Ca1 Eu1 Se2 (R-3m) was studied in HSE, where its calculated VBM–CBM gap equals 1.2 eV. Within HSE, KHg2F5 (P21/c) is found to have a calculated VBM–CBM gap of 3.3 eV.